Simulation summary

orthorhombic ThNp3S4 (Cmmm, No. 65); r²SCAN; convex hull distance ΔE_hull: 0.0 meV/atom; cohesive energy (E_coh): 5.93 eV atom⁻¹; density of states at the Fermi level: 0.47 per eV per atom; bare Sommerfeld coefficient: 8.88 mJ/(mol K²); crystallographic density Dx: 9.81 g/cc; ΔHf (incl. SOC): -2.000 eV atom⁻¹
HfTaTi2N4 (I4/mmm); PBEsol+DMFT; coefficient of the T-linear term in the electronic heat capacity: 8.960 mJ/(mol K²)
tetragonal SmCoSb2 (P4/nmm, No. 129); r²SCAN; convex hull distance ΔE_hull: 88 meV/atom; density of states at the Fermi level: 0.39 per eV per atom; bare Sommerfeld coefficient: 3.64 mJ/(mol K²); crystallographic density Dx: 8.16 g/cc; total moment (4f moments not included): 0.00 μB per formula unit; ΔHf (incl. SOC): -0.675 eV atom⁻¹
tetragonal Nb3Cu2 (I4/mmm, No. 139); r²SCAN; convex hull distance ΔE_hull: 48 meV/atom; cohesive energy (E_coh): 5.38 eV atom⁻¹; density of states at the Fermi level: 0.61 per eV per atom; bare Sommerfeld coefficient: 7.15 mJ/(mol K²); crystallographic density Dx: 8.61 g/cc